DFT results

DD-RSH-CAM with spin-orbit coupling gives ordered Hg0.5Cd0.5S (P3m1) a theoretical energy gap of 1.5 eV.